Calculated properties

Task: estimate the PET-OMat-S (machine-learned potential) result for YMn3Ni2 [P6/mmm, hexagonal] (remark: not the ground state).
Answer: unit cell volume 87.02 Å³ and number of atoms in the cell 6

Task: estimate the r2SCANh result for GdCu18In9Ga8O36 [P-3m1].
Answer: unit cell volume 897.1 Å³ and number of formula units Z 1

Q: What does DFT-r2SCAN give for Ba3SrCa2 [P4/mmm, tetragonal]?
A: The unit cell volume is 340.1 Å³, the number of formula units Z is 1 and the volume per atom is 56.69 Å³.

Q: What does PET-OMAD-S+D3(BJ) (machine-learned potential) give for 2H-CuScO2 [P63/mmc]?
A: The unit cell volume is 98.18 Å³, the number of formula units Z is 2 and the volume per atom is 12.27 Å³.

Q: What does DFT-PBEsol give for Ti3InN [Pm-3m, cubic]?
A: The unit cell volume (5 atoms) is 71.50 Å³.

Task: estimate the DFT-r2SCAN result for elemental silicon-II.
Answer: unit cell volume (4 atoms) 60.96 Å³

Task: estimate the DFT-PBEsol result for Ni5Ge [Cmme].
Answer: unit cell volume (Z = 4) 257.8 Å³

Task: estimate the r2SCAN+U+rVV10 result for Cu2BeO3 [Pmmn, orthorhombic].
Answer: unit cell volume (Z = 2) 114.0 Å³ and volume per atom 9.500 Å³

Q: What does DFT-r2SCAN give for Mg3Zn3S2Se3Te [Pm, monoclinic]?
A: The unit cell volume is 290.9 Å³ and the number of formula units Z is 1.

Task: estimate the r2SCAN+rVV10 result for Cs2RhCl4F2 [C2/m, monoclinic].
Answer: unit cell volume (18 atoms) 480.8 Å³

Q: What does r2SCAN+rVV10 give for IrTeI [P21/m]?
A: The unit cell volume (Z = 2) is 170.9 Å³.

Q: What does r2SCAN+SOC give for cesium trifluorostannate (CsSnF3) [R3c, rhombohedral]?
A: The unit cell volume (hexagonal axes, 30 atoms) is 699.8 Å³.

Task: estimate the DFT-r2SCAN result for Mo4GaAlB4 [P2/c, monoclinic].
Answer: unit cell volume 221.0 Å³ and number of formula units Z 2

Q: What does DFT-r2SCAN give for Sr2Ni3 [Cmce, orthorhombic]?
A: The unit cell volume (20 atoms) is 400.6 Å³.

Q: What does MACE-MPA-0+D3(BJ) (machine-learned potential) give for gallium(I) chloride (GaCl) [C2/m, monoclinic] (remark: doubtful: it relaxed to a cell whose proportions differ from the given one's by over 8%)?
A: The unit cell volume (8 atoms) is 230.6 Å³ and the volume per atom is 28.83 Å³.

Q: What does DFT-PBEsol give for ZrTiS4 [P-4m2, tetragonal]?
A: The unit cell volume (6 atoms) is 112.9 Å³.

Q: What does DFT-PBEsol give for Fe5Pd4Pt [P4/mmm, tetragonal]?
A: The unit cell volume is 132.5 Å³, the number of formula units Z is 1 and the volume per atom is 13.25 Å³.

Q: What does DFT (LDA) give for Sr2HfNbO6 [P4/mmm]?
A: The unit cell volume (Z = 1) is 130.6 Å³ and the volume per atom is 13.06 Å³.

Task: estimate the HISS result for orthorhombic cesium lead tribromide [Pnma, orthorhombic].
Answer: unit cell volume 770.6 Å³, number of formula units Z 4 and volume per atom 38.53 Å³

Task: estimate the DFT-PBE result for indium sesquioxide (In2O3) [P-3m1, trigonal].
Answer: unit cell volume (Z = 1) 64.98 Å³

Task: estimate the PET-OMAD-S (machine-learned potential) result for Pb7Se3Te4 [R-3m, rhombohedral].
Answer: unit cell volume (hexagonal axes, Z = 3) 1311 Å³

Task: estimate the PET-OMat-S (machine-learned potential) result for GeHfCSn [P3m1, trigonal].
Answer: unit cell volume 79.41 Å³, number of atoms in the cell 4 and volume per atom 19.85 Å³

Task: estimate the SCAN result for ScGaSb2 [P3m1, trigonal].
Answer: unit cell volume 129.5 Å³ and number of atoms in the cell 4

Task: estimate the PBE+D3(BJ) result for GaAl2Sb3 [P3m1].
Answer: unit cell volume 175.6 Å³ and number of atoms in the cell 6

Task: estimate the DFT-r2SCAN result for VOs [Pm-3m, cubic].
Answer: unit cell volume 27.26 Å³ and number of formula units Z 1

Task: estimate the r2SCAN+rVV10 result for ThI2Br2 [I-4].
Answer: unit cell volume (Z = 4) 713.0 Å³

Task: estimate the DFT-PBE result for AgIr [P4/mmm, tetragonal].
Answer: unit cell volume 32.22 Å³ and number of formula units Z 1

Task: estimate the PET-OMat-S (machine-learned potential) result for Zr2Zn2Al3In [Fmmm].
Answer: unit cell volume 571.1 Å³ and number of formula units Z 4

Q: What does r2SCAN+U give for Li8Mn3Si4O15 [Cmc21, orthorhombic]?
A: The unit cell volume (Z = 4) is 1272 Å³.

Q: What does DFT-PBE give for Sc2NiSi2 [P4/mbm]?
A: The unit cell volume (Z = 2) is 160.8 Å³.

Q: What does r2SCAN+rVV10 give for sodium trivanadate (NaV3O8) [P21/m, monoclinic]?
A: The unit cell volume (Z = 2) is 290.6 Å³.

Task: estimate the rev-vdW-DF2 result for manganese ditelluride (MnTe2) [Cmce, orthorhombic].
Answer: unit cell volume 307.5 Å³ and number of formula units Z 4